Computed values

With r²SCAN, we obtain for monoclinic Lu<sub>11</sub>Y<sub>5</sub>O<sub>24</sub> [C2] (remark: signs depend on the cell's orientation) a d<sub>14</sub> of 0.0 pC/N, a d<sub>16</sub> of -0.3 pC/N, a d<sub>21</sub> of -0.1 pC/N, a d<sub>22</sub> of 0.0 pC/N, a d<sub>23</sub> of 0.0 pC/N and a d<sub>25</sub> of 0.0 pC/N. With r²SCAN, we obtain for monoclinic Ta<sub>2</sub>O<sub>5</sub> [Cm] (remark: signs depend on the cell's orientation) a d<sub>31</sub> of -2.3 pC/N, a d<sub>32</sub> of 6.4 pC/N, a d<sub>33</sub> of -5.4 pC/N and a d<sub>35</sub> of -0.8 pC/N. Calculations on CdZnTe2 [Cm] with r2SCAN+rVV10 and r2SCAN (remark: signs depend on the cell's orientation) yield a d<sub>11</sub> of 0.4 pC/N, a d<sub>12</sub> of 0.5 pC/N, a d<sub>13</sub> of -0.1 pC/N, a d<sub>15</sub> of -2.1 pC/N, a d<sub>24</sub> of 2.1 pC/N and a d<sub>26</sub> of 2.5 pC/N. With r²SCAN, we obtain for tetragonal Ba<sub>2</sub>In<sub>2</sub>O<sub>5</sub> [I-42m] (remark: signs depend on the cell's orientation) a d<sub>14</sub> of 24.8 pC/N and a d<sub>36</sub> of 23.4 pC/N. With r2SCAN+U and HSE06, we obtain for VP2O7 [P21] (remark: signs depend on the cell's orientation) a d<sub>34</sub> of -5.1 pC/N and a d<sub>36</sub> of -2.3 pC/N. Calculations on Na2CoGeO4 [Pc] with r2SCAN+U and HSE06 (remark: signs depend on the cell's orientation) yield a d<sub>11</sub> of 18.0 pC/N, a d<sub>12</sub> of 0.9 pC/N, a d<sub>13</sub> of -14.6 pC/N, a d<sub>15</sub> of -2.4 pC/N, a d<sub>24</sub> of 2.6 pC/N and a d<sub>26</sub> of -15.5 pC/N. With r²SCAN, we obtain for orthorhombic Cs<sub>2</sub>Al<sub>2</sub>As<sub>2</sub>O<sub>7</sub> [Imm2] (remark: signs depend on the cell's orientation) a d<sub>15</sub> of -9.2 pC/N, a d<sub>24</sub> of -9.1 pC/N, a d<sub>31</sub> of -4.6 pC/N, a d<sub>32</sub> of -10.8 pC/N and a d<sub>33</sub> of 14.9 pC/N. Calculations on rhombohedral In<sub>3</sub>CrS<sub>6</sub> [R3] with r2SCAN and PBEsol+U (remark: signs depend on the cell's orientation) yield a d<sub>11</sub> of -1.8 pC/N, a d<sub>14</sub> of -0.7 pC/N, a d<sub>15</sub> of -0.2 pC/N, a d<sub>22</sub> of -1.2 pC/N, a d<sub>31</sub> of -0.4 pC/N and a d<sub>33</sub> of 2.6 pC/N. With r²SCAN, we obtain for metanatrolite (Na2Al2Si3O10) [C2] (remark: signs depend on the cell's orientation) a d<sub>14</sub> of 4.4 pC/N, a d<sub>16</sub> of -6.6 pC/N, a d<sub>21</sub> of -6.1 pC/N, a d<sub>22</sub> of 0.6 pC/N, a d<sub>23</sub> of 4.2 pC/N and a d<sub>25</sub> of -3.1 pC/N. With r²SCAN, we obtain for tetragonal CdZnGe<sub>2</sub>P<sub>4</sub> [I-4] (remark: signs depend on the cell's orientation) a d<sub>14</sub> of 0.4 pC/N, a d<sub>15</sub> of 0.0 pC/N, a d<sub>31</sub> of -0.2 pC/N and a d<sub>36</sub> of -1.6 pC/N. Calculations on BaAg2SiSe2S2 [C2] with r2SCAN+rVV10 and r2SCAN (remark: signs depend on the cell's orientation) yield a d<sub>14</sub> of -1.5 pC/N, a d<sub>16</sub> of 0.9 pC/N, a d<sub>21</sub> of 2.4 pC/N, a d<sub>22</sub> of 0.8 pC/N, a d<sub>23</sub> of -5.1 pC/N and a d<sub>25</sub> of -7.4 pC/N. With r²SCAN, we obtain for YRhTe [F-43m] (remark: signs depend on the cell's orientation) a d<sub>14</sub> of 2.4 pC/N. With r²SCAN, we obtain for monoclinic Ca<sub>4</sub>HoO(BO<sub>3</sub>)<sub>3</sub> [Cm] (remark: signs depend on the cell's orientation) a d<sub>31</sub> of 2.4 pC/N, a d<sub>32</sub> of 3.4 pC/N, a d<sub>33</sub> of -3.6 pC/N and a d<sub>35</sub> of -2.6 pC/N. With r2SCAN+rVV10 and r2SCAN, we obtain for BaAu2SnSe3S [P1] (remark: signs depend on the cell's orientation) a d<sub>11</sub> of -4.6 pC/N, a d<sub>12</sub> of -5.1 pC/N, a d<sub>13</sub> of 7.6 pC/N, a d<sub>14</sub> of -0.5 pC/N, a d<sub>15</sub> of -3.8 pC/N and a d<sub>16</sub> of -13.2 pC/N. Calculations on monoclinic AgAsO<sub>2</sub> [C2] with r²SCAN (remark: signs depend on the cell's orientation) yield a d<sub>14</sub> of -8.9 pC/N, a d<sub>16</sub> of -7.5 pC/N, a d<sub>21</sub> of 5.1 pC/N, a d<sub>22</sub> of -12.4 pC/N, a d<sub>23</sub> of 0.7 pC/N and a d<sub>25</sub> of -5.0 pC/N. With r2SCAN+rVV10 and r2SCAN, we obtain for orthorhombic ZrSnTe<sub>4</sub> [Cmc2<sub>1</sub>] (remark: signs depend on the cell's orientation) a d<sub>15</sub> of 0.8 pC/N, a d<sub>24</sub> of 16.1 pC/N, a d<sub>31</sub> of -0.6 pC/N, a d<sub>32</sub> of 3.1 pC/N and a d<sub>33</sub> of 2.3 pC/N. Calculations on monoclinic Mg<sub>2</sub>VO<sub>3</sub>(PO<sub>4</sub>) [Cm] with r²SCAN (remark: signs depend on the cell's orientation) yield a d<sub>11</sub> of 21.4 pC/N, a d<sub>12</sub> of -5.1 pC/N, a d<sub>13</sub> of -6.7 pC/N, a d<sub>15</sub> of -16.0 pC/N, a d<sub>24</sub> of -0.2 pC/N and a d<sub>26</sub> of 2.0 pC/N. With r²SCAN, we obtain for orthorhombic Nb<sub>2</sub>O<sub>5</sub> [P2<sub>1</sub>2<sub>1</sub>2<sub>1</sub>] (remark: signs depend on the cell's orientation) a d<sub>14</sub> of 15.8 pC/N, a d<sub>25</sub> of 18.5 pC/N and a d<sub>36</sub> of 29.5 pC/N. With r²SCAN, we obtain for NdGa3(BO3)4 [R32] (remark: signs depend on the cell's orientation) a d<sub>11</sub> of 9.0 pC/N and a d<sub>14</sub> of -11.9 pC/N. With r2SCAN and HSE06, we obtain for La5Gd3O12 [P1] (remark: signs depend on the cell's orientation) a d<sub>21</sub> of 0.0 pC/N, a d<sub>22</sub> of -0.2 pC/N, a d<sub>23</sub> of -0.1 pC/N, a d<sub>24</sub> of -0.3 pC/N, a d<sub>25</sub> of -0.3 pC/N and a d<sub>26</sub> of -0.4 pC/N. With r2SCAN+U and HSE06, we obtain for monoclinic VMoO<sub>5</sub> [Cm] (remark: signs depend on the cell's orientation) a d<sub>31</sub> of -2.4 pC/N, a d<sub>32</sub> of 1.7 pC/N, a d<sub>33</sub> of -4.2 pC/N and a d<sub>35</sub> of 4.5 pC/N. With r2SCAN+rVV10 and r2SCAN, we obtain for rhombohedral Ge<sub>2</sub>SeS [R3m] (remark: signs depend on the cell's orientation) a d<sub>15</sub> of 17.1 pC/N, a d<sub>22</sub> of -12.0 pC/N, a d<sub>31</sub> of -21.4 pC/N and a d<sub>33</sub> of 95.2 pC/N. With r2SCAN+rVV10 and r2SCAN, we obtain for tetragonal AgHg<sub>2</sub>AlSe<sub>4</sub> [I-42m] (remark: signs depend on the cell's orientation) a d<sub>14</sub> of -32.2 pC/N and a d<sub>36</sub> of -12.3 pC/N. Calculations on HfSrSi2O7 [C2, no. 5] with r²SCAN (remark: signs depend on the cell's orientation) yield a d<sub>34</sub> of -7.4 pC/N and a d<sub>36</sub> of -0.9 pC/N.